Simulation summary

CsCaZrF₇ (space group Cmcm) / r²SCAN / number of 5p electrons per cesium atom in filled states 6.0 / barycentre of the filled part of the Cs 5p band referenced to the valence band edge Ev -4.13 eV / number of 4d electrons per zirconium atom in filled states 1.5 / barycentre of the filled part of the Zr 4d band referenced to the valence band edge Ev -2.74 eV / number of 2p electrons per fluorine atom in filled states 5.7 / barycentre of the filled part of the F 2p band referenced to the valence band edge Ev -1.61 eV